Computed values

With r²SCAN, we obtain for tetragonal Fe₃Al [I4/mmm] a magnetization of 1.78 T and a spin polarization of the density of states at the Fermi level of -34 %. When Fe3Al (phase not stated) is measured, the saturation magnetisation is 1.4 T (13 wt% Al).